First-principles data

When Cd3Zn3S2Se4 (Cm) is calculated with GGA-PBEsol, the mean atomic volume is 24.0 Å^3/atom.